Computed values

PbSnTe2 (Amm2) by r²SCAN+rVV10 -> volume per atom 33 A^3/atom
TaMoN2 (No. 187) by r2SCAN -> volume per atom 10 A^3/atom
Ba2YO4 (No. 139) by r2SCAN -> volume per atom 18 A^3/atom
HoOF (No. 166) by r2SCAN -> volume per atom 13 A^3/atom